First-principles data

Crystal	Space group	Theory	Result
BaPdBi₃	Pmn2₁	r2SCAN+rVV10	conventional cell volume (10 atoms) 306.8 Å³
ordered Al₀.₂₅Ga₀.₇₅P	P4̄3m	DFT (PBE)	conventional cell volume (8 atoms) 167.1 Å³
AlIn₃P₄	P4̄3m	DFT (PBE)	conventional cell volume 198.9 Å³; number of formula units Z 1; volume per atom 24.86 Å³
TaNi5Al4	P4/mmm	r2SCAN meta-GGA	conventional cell volume (10 atoms) 122.2 Å³